formula & space group & method & remark & energy of formation [eV per atom] \\
\hline
Ir₄SiP & P4/mmm & r²SCAN & - & -0.53 \\
CaAu₂F₁₂ & P4̄m2 & r²SCAN+rVV10 & - & -1.66 \\
Zr₂NiPt & Pmc2₁ & r²SCAN & - & -0.82 \\
Ga2SeS & P2/m & PET-OMat-S+D3(BJ) (machine-learned potential) & - & -0.63 \\
Ni₂PdBi₄ & C2/m & r²SCAN & - & -0.07 \\
NaTlPb2Cl8 & P2/m & r²SCAN+rVV10 & - & -1.35 \\
Y8RhPt5 & I-4 & r²SCAN & - & -1.10 \\
La₄GaTeS₂ & P2/m & r²SCAN+rVV10 & - & -1.81 \\
CuInGa₃ & P2₁/m & DFT-LDA & doubtful: it includes the strain energy of another functional's geometry & 0.01 \\
MgCdZn₄O₆ & P3 & GGA-PBEsol & - & -1.61 \\
Cd₂Zn₂Se₃Te & Pm & DFT-LDA & - & -0.53 \\
Mg₃Ni₇As₄ & C2/m & r²SCAN & - & -0.37 \\